First-principles data

r²SCAN+rVV10 gives Ta3Al3Bi4 in Cm a mass density of 10.06 g cm⁻³, a formation energy ΔE_cp relative to the most competing phases of 86 meV atom⁻¹, an E_coh per atom of 4.75 eV/atom and a DOS at the Fermi level of 0.53 per eV per atom.

DFT (r2SCAN) gives HfZrMnIr in F-43m an optical dielectric constant (real part, 633 nm) of 12 and an imaginary part of the dielectric function at 633 nm of 21.

rev-vdW-DF2 predicts that MgFe3Cu2Al4 in P4/mmm has a ΔE_f of -0.29 eV/atom.

DFT (r2SCAN) predicts that tetragonal Ta2Sn in I4/mmm has a modulus of elasticity in shear of 92.0 GPa, an E of 235 GPa, a transverse contraction ratio of 0.28, a mass density of 14 g cm⁻³, a bulk modulus of 177 GPa and a universal anisotropy index (5G_V/G_R + K_V/K_R − 6) of 0.28.